DFT results

Calculations on Mg₂GaSi [Amm2] with TM (remark: doubtful: the cell isn't fully relaxed) yield a unit-cell volume of 149.8 Å³ and a number of formula units Z of 2.
Calculations on Fe₃Sn [Pm3̄m] with GGA-PBE yield a unit-cell volume of 55.38 Å³ and a number of formula units Z of 1.
With optB88-vdW, we obtain for AsP₃ [P1] (remark: doubtful: it relaxed to a cell whose proportions differ from the given one's by over 8%) a unit-cell volume (4 atoms) of 80.01 Å³ and a volume per atom of 20.00 Å³.
Calculations on InBAl6N8 [P3m1] with r2SCAN meta-GGA yield a unit-cell volume (Z = 1) of 167.6 Å³.
With r2SCAN meta-GGA, we obtain for AgCu₂Sn₄ [C2/m] a unit-cell volume (14 atoms) of 295.4 Å³.
Calculations on Mn₂SiS₄ [Pnma] with GGA-PBEsol yield a unit-cell volume (Z = 4) of 513.2 Å³.
With DFT-LDA, we obtain for V₂Co [I4/mcm] a unit-cell volume of 142.5 Å³, a number of atoms in the cell of 12 and a volume per atom of 11.88 Å³.
Calculations on LiCoPO₄ [Pc] with PBE+U yield a unit-cell volume of 175.6 Å³ and a number of formula units Z of 2.
With PET-OMAD-S (machine-learned potential), we obtain for ZrTaW [Imma] a unit-cell volume of 226.8 Å³ and a number of atoms in the cell of 12.
With r2SCAN meta-GGA, we obtain for NbTiSi [I4/mmm] a unit-cell volume (Z = 4) of 189.0 Å³ and a volume per atom of 15.75 Å³.
With r2SCAN+rVV10, we obtain for CsNaLu2Te4 [P63/mmc] a unit-cell volume of 537.3 Å³ and a number of formula units Z of 2.
With r2SCAN+D3(BJ), we obtain for LaLuCl₂Br₄ [C2] a unit-cell volume of 561.0 Å³ and a number of formula units Z of 2.
With HSE06 hybrid DFT, we obtain for chalcopyrite ZnSnSb₂ a unit-cell volume (Z = 4) of 507.5 Å³.
Calculations on MnNi4 [I4/m] with r2SCAN meta-GGA yield a unit-cell volume of 111.0 Å³ and a number of formula units Z of 2.
Calculations on CaSO₃ [P3̄] with r2SCAN meta-GGA yield a unit-cell volume (40 atoms) of 546.0 Å³ and a volume per atom of 13.65 Å³.
Calculations on Sr₂RuSe₄ [I4/mmm] with OFR2 yield a unit-cell volume of 359.6 Å³, a number of atoms in the cell of 14 and a volume per atom of 25.69 Å³.
Calculations on SrMgCu [Pnma] with r2SCAN meta-GGA yield a unit-cell volume of 307.8 Å³ and a number of formula units Z of 4.
With r2SCAN meta-GGA, we obtain for Sr6CaH12Br2 [P-6] a unit-cell volume (21 atoms) of 340.8 Å³ and a volume per atom of 16.23 Å³.
With r2SCAN+rVV10, we obtain for FeIr₂Rh [I4/mmm] a unit-cell volume of 108.2 Å³ and a number of formula units Z of 2.
With r2SCAN meta-GGA, we obtain for Ga₅Al₂P₃Sb₄ [R3m] a unit-cell volume (hexagonal axes) of 1056 Å³ and a number of atoms in the cell of 42.
With vdW-DF-C09, we obtain for hexagonal diamond Sn a unit-cell volume of 142.5 Å³, a number of atoms in the cell of 4 and a volume per atom of 35.62 Å³.
Calculations on Ti₃Se₅ [C2/c] with r2SCAN meta-GGA yield a unit-cell volume (32 atoms) of 669.7 Å³.
Calculations on ZnAl₇ [P4/mmm] with r2SCAN meta-GGA yield a unit-cell volume of 126.3 Å³ and a number of atoms in the cell of 8.
Calculations on AgAl [P3̄m1] with EAM (force field) (remark: doubtful: it relaxed to a cell whose proportions differ from the given one's by over 8%) yield a unit-cell volume (4 atoms) of 67.95 Å³.
Calculations on BaSrF₂Cl₂ [R3̄m] with GGA-PBEsol yield a unit-cell volume (hexagonal axes, 18 atoms) of 451.7 Å³.
With r2SCAN meta-GGA, we obtain for SrNi2Al5 [Immm] a unit-cell volume (Z = 2) of 277.8 Å³.
Calculations on antiperovskite MgCo₃C with DFT-LDA yield a unit-cell volume (Z = 1) of 50.71 Å³.
Calculations on CoCu [P63/mmc] with MACE-MPA-0 (machine-learned potential) yield a unit-cell volume of 45.73 Å³ and a number of formula units Z of 2.
With GGA-PBEsol, we obtain for LaGaO3 [C2/m] a unit-cell volume (Z = 4) of 296.2 Å³.
With r2SCAN meta-GGA, we obtain for wolframite-type NiMoO4 [P2/c] a unit-cell volume of 126.1 Å³, a number of formula units Z of 2 and a volume per atom of 10.50 Å³.
With HSE06 hybrid DFT, we obtain for Au2CdI4 [I-42m] a unit-cell volume of 533.3 Å³ and a number of atoms in the cell of 14.
With HISS, we obtain for MoAl₃Cu₂ [Imm2] a unit-cell volume of 165.7 Å³ and a number of formula units Z of 2.